DFT results

compound  space group  theory  result
hcp Pd  -  DFT-PBEsol  cell volume V 29.31 Å³; number of atoms in the cell 2
InAlS₃  No. 8  MACE-MPA-0+D3(BJ) (machine-learned potential)  cell volume V (10 atoms) 201.6 Å³
WC-type MoP  -  WC  cell volume V 28.60 Å³; number of atoms in the cell 2
TaNbC₂  No. 59  SevenNet-l3i5 (machine-learned potential)  cell volume V 90.81 Å³; number of formula units Z 2
TiGa₃N₄  No. 221  SevenNet-0 (machine-learned potential)  cell volume V (8 atoms) 78.40 Å³
MgZnAs₄  No. 22  r2SCAN+rVV10  cell volume V 537.1 Å³; number of formula units Z 4
In₄Al₂As₃Sb₃  No. 156  PBE+D3  cell volume V 364.8 Å³; number of atoms in the cell 12
HfNi2As2  P-3m1  DFT-PBEsol  cell volume V 77.72 Å³; number of formula units Z 1
ZrSc₂Pt₃Cd₃  No. 38  DFT-HSE06  cell volume V 346.7 Å³; number of atoms in the cell 18
Nb2InSn  P2/m  DFT-r2SCAN  cell volume V 1723 Å³; number of formula units Z 20; volume per atom 21.54 Å³
CuAg₂NbS₃Te  No. 9  PET-MAD-S 1.6 (machine-learned potential)  cell volume V 842.5 Å³; number of atoms in the cell 32; volume per atom 26.33 Å³
IrRhPt₆  No. 187  PET-OMAD-S (machine-learned potential)  cell volume V (8 atoms) 118.0 Å³
Mg₂CdS₂Te  No. 8  DFT-PBEsol  cell volume V 249.2 Å³; number of formula units Z 2
Y6Ge2Te3Se  C2/m  r2SCAN+rVV10  cell volume V 647.5 Å³; number of atoms in the cell 24
Li₂Fe₂Os₂O₉  No. 165  DFT-r2SCAN  cell volume V (Z = 2) 301.5 Å³
Ge₅SSe₃Te  No. 160  DFT-r2SCAN  cell volume V (hexagonal axes) 721.0 Å³; number of formula units Z 3